Calculated properties

amorphous Si79Ca21 oxynitride with 36% N; r2SCAN+rVV10 (remark: a learned potential made the glass; this method failed its lab check; its conductivities tend to be low); vibrational thermal conductivity at 600 K in the Allen–Feldman model 1.17 W/(m K)
57ZrO<sub>2</sub>-26SiO<sub>2</sub>-17HfO<sub>2</sub> glass (mol%); r2SCAN+rVV10 (remark: a learned potential made the glass; this method failed its lab check; its conductivities tend to be low); vibrational thermal conductivity at 100 K in the Allen–Feldman model 0.410 W/(m K); vibrational thermal conductivity at 150 K in the Allen–Feldman model 0.580 W/(m K); vibrational thermal conductivity at 200 K in the Allen–Feldman model 0.703 W/(m K); vibrational thermal conductivity at 250 K in the Allen–Feldman model 0.792 W/(m K); vibrational thermal conductivity at 400 K in the Allen–Feldman model 0.937 W/(m K); vibrational thermal conductivity at 500 K in the Allen–Feldman model 0.984 W/(m K)
82.4SiO<sub>2</sub>-17.6Na<sub>2</sub>O glass (mol%); r2SCAN+rVV10 (remark: a learned potential made the glass; this method failed its lab check; its conductivities tend to be low); vibrational thermal conductivity at 600 K in the Allen–Feldman model 0.980 W/(m K)
As<sub>25</sub>Se<sub>70</sub>S<sub>5</sub> glass; r2SCAN+rVV10 (remark: a learned potential made the glass; this method failed its lab check; its conductivities tend to be low); vibrational thermal conductivity at 100 K in the Allen–Feldman model 0.127 W/(m K); vibrational thermal conductivity at 150 K in the Allen–Feldman model 0.134 W/(m K); vibrational thermal conductivity at 200 K in the Allen–Feldman model 0.137 W/(m K); vibrational thermal conductivity at 250 K in the Allen–Feldman model 0.138 W/(m K); vibrational thermal conductivity at 400 K in the Allen–Feldman model 0.140 W/(m K); vibrational thermal conductivity at 500 K in the Allen–Feldman model 0.140 W/(m K)
Si<sub>34</sub>N<sub>28</sub>H<sub>38</sub> glass (ρ = 1.779 g/cm³); r2SCAN+rVV10 (remark: a learned potential made the glass; this method failed its lab check; its conductivities tend to be low); vibrational thermal conductivity at 600 K in the Allen–Feldman model 0.621 W/(m K)
SiO<sub>0.138</sub>N<sub>1.241</sub> glass; r2SCAN+rVV10 (remark: a learned potential made the glass; this method failed its lab check; its conductivities tend to be low); vibrational thermal conductivity at 100 K in the Allen–Feldman model 0.511 W/(m K); vibrational thermal conductivity at 150 K in the Allen–Feldman model 0.847 W/(m K); vibrational thermal conductivity at 200 K in the Allen–Feldman model 1.11 W/(m K); vibrational thermal conductivity at 250 K in the Allen–Feldman model 1.31 W/(m K); vibrational thermal conductivity at 400 K in the Allen–Feldman model 1.66 W/(m K); vibrational thermal conductivity at 500 K in the Allen–Feldman model 1.78 W/(m K)
76.5HfO<sub>2</sub>-23.5Nb<sub>2</sub>O<sub>5</sub> glass (mol%); r2SCAN+rVV10 (remark: a learned potential made the glass; this method failed its lab check; its conductivities tend to be low); vibrational thermal conductivity at 100 K in the Allen–Feldman model 0.375 W/(m K); vibrational thermal conductivity at 150 K in the Allen–Feldman model 0.524 W/(m K); vibrational thermal conductivity at 200 K in the Allen–Feldman model 0.638 W/(m K); vibrational thermal conductivity at 250 K in the Allen–Feldman model 0.723 W/(m K); vibrational thermal conductivity at 400 K in the Allen–Feldman model 0.866 W/(m K); vibrational thermal conductivity at 500 K in the Allen–Feldman model 0.912 W/(m K)
amorphous Zn74Si14W12 oxide; r2SCAN+rVV10 (remark: a learned potential made the glass; this method failed its lab check; its conductivities tend to be low); vibrational thermal conductivity at 100 K in the Allen–Feldman model 0.405 W/(m K); vibrational thermal conductivity at 150 K in the Allen–Feldman model 0.512 W/(m K); vibrational thermal conductivity at 200 K in the Allen–Feldman model 0.581 W/(m K); vibrational thermal conductivity at 250 K in the Allen–Feldman model 0.628 W/(m K); vibrational thermal conductivity at 400 K in the Allen–Feldman model 0.702 W/(m K); vibrational thermal conductivity at 500 K in the Allen–Feldman model 0.726 W/(m K)
Si<sub>51.2</sub>N<sub>48.8</sub> glass (ρ = 3.1 g/cm³); r2SCAN+rVV10 (remark: a learned potential made the glass; this method failed its lab check; its conductivities tend to be low); vibrational thermal conductivity at 600 K in the Allen–Feldman model 1.56 W/(m K)
68SnO<sub>2</sub>-14ZnO-12HfO<sub>2</sub>-6GeO<sub>2</sub> glass (mol%); r2SCAN+rVV10 (remark: a learned potential made the glass; this method failed its lab check; its conductivities tend to be low); vibrational thermal conductivity at 600 K in the Allen–Feldman model 0.924 W/(m K)
92ZrO<sub>2</sub>·8HfO<sub>2</sub> glass; r2SCAN+rVV10 (remark: a learned potential made the glass; this method failed its lab check; its conductivities tend to be low); vibrational thermal conductivity at 100 K in the Allen–Feldman model 0.491 W/(m K); vibrational thermal conductivity at 150 K in the Allen–Feldman model 0.709 W/(m K); vibrational thermal conductivity at 200 K in the Allen–Feldman model 0.863 W/(m K); vibrational thermal conductivity at 250 K in the Allen–Feldman model 0.970 W/(m K); vibrational thermal conductivity at 400 K in the Allen–Feldman model 1.13 W/(m K); vibrational thermal conductivity at 500 K in the Allen–Feldman model 1.18 W/(m K)
67Ta<sub>2</sub>O<sub>5</sub>-33La<sub>2</sub>O<sub>3</sub> glass (mol%); r2SCAN+rVV10 (remark: a learned potential made the glass; this method failed its lab check; its conductivities tend to be low); vibrational thermal conductivity at 600 K in the Allen–Feldman model 0.747 W/(m K)
20.3PbO–5.2Bi<sub>2</sub>O<sub>3</sub>–4.9Al<sub>2</sub>O<sub>3</sub>–69.6SiO<sub>2</sub> glass (mol%); r2SCAN+rVV10 (remark: a learned potential made the glass; this method failed its lab check; its conductivities tend to be low); vibrational thermal conductivity at 100 K in the Allen–Feldman model 0.318 W/(m K); vibrational thermal conductivity at 150 K in the Allen–Feldman model 0.432 W/(m K); vibrational thermal conductivity at 200 K in the Allen–Feldman model 0.514 W/(m K); vibrational thermal conductivity at 250 K in the Allen–Feldman model 0.573 W/(m K); vibrational thermal conductivity at 400 K in the Allen–Feldman model 0.678 W/(m K); vibrational thermal conductivity at 500 K in the Allen–Feldman model 0.716 W/(m K)
Si<sub>44</sub>H<sub>30</sub>C<sub>19</sub>O<sub>7</sub> glass (ρ = 2.209 g/cm³); r2SCAN+rVV10 (remark: a learned potential made the glass; this method failed its lab check; its conductivities tend to be low); vibrational thermal conductivity at 100 K in the Allen–Feldman model 0.303 W/(m K); vibrational thermal conductivity at 150 K in the Allen–Feldman model 0.427 W/(m K); vibrational thermal conductivity at 200 K in the Allen–Feldman model 0.513 W/(m K); vibrational thermal conductivity at 250 K in the Allen–Feldman model 0.574 W/(m K); vibrational thermal conductivity at 400 K in the Allen–Feldman model 0.676 W/(m K); vibrational thermal conductivity at 500 K in the Allen–Feldman model 0.710 W/(m K)
46.2SrO-18.3Ta<sub>2</sub>O<sub>5</sub>-35.5ZrO<sub>2</sub> glass (mol%); r2SCAN+rVV10 (remark: a learned potential made the glass; this method failed its lab check; its conductivities tend to be low); vibrational thermal conductivity at 100 K in the Allen–Feldman model 0.365 W/(m K); vibrational thermal conductivity at 150 K in the Allen–Feldman model 0.479 W/(m K); vibrational thermal conductivity at 200 K in the Allen–Feldman model 0.561 W/(m K); vibrational thermal conductivity at 250 K in the Allen–Feldman model 0.619 W/(m K); vibrational thermal conductivity at 400 K in the Allen–Feldman model 0.711 W/(m K); vibrational thermal conductivity at 500 K in the Allen–Feldman model 0.740 W/(m K)
36.8La<sub>2</sub>O<sub>3</sub>-27.9PbO-25HfO<sub>2</sub>-10.3Bi<sub>2</sub>O<sub>3</sub> glass (mol%); r2SCAN+rVV10 (remark: a learned potential made the glass; this method failed its lab check; its conductivities tend to be low); vibrational thermal conductivity at 600 K in the Allen–Feldman model 0.662 W/(m K)